First-principles data

MnAu2(CN)8·8H2O (#2) by r2SCAN+rVV10 -> pressure derivative of the band gap -208 meV/GPa, calculated volumetric deformation potential of the energy gap 3.23 eV, calculated direct-gap volume deformation potential aV 3.15 eV, log-log slope of magnetic moment versus volume -0.02, hydrostatic bulk modulus 15.6 GPa
AgAlSe2 (silver aluminium selenide) (#115), neutral Se monovacancy (V_Se), vs. pure elements, 32 atoms/cell by MACE-MPA-0 (machine-learned potential) -> defect formation energy 2.0 eV
Fe3B7O13Cl (R3c) by r2SCAN+U -> elastic shear modulus 87.9 GPa, tensile modulus 220 GPa, Poisson ratio 0.25, D_calc 3.56 g/cm³, hydrostatic bulk modulus 145 GPa, universal anisotropy index (5G_V/GR + KV/KR − 6) 0.11 [experiment: density = 3.44 g/cm³ (congolite, X-ray)]
LiCu2Sn (#194) by r²SCAN -> elastic shear modulus 50 GPa, tensile modulus 126 GPa